Simulation summary

Cs2Li2Se4Zr (C222, No. 21) | GGA-PBEsol | Debye temperature from elastic constants 170.7 K
Li4SrSb2 (R-3m) | GGA-PBEsol | Debye temperature from elastic constants 309.2 K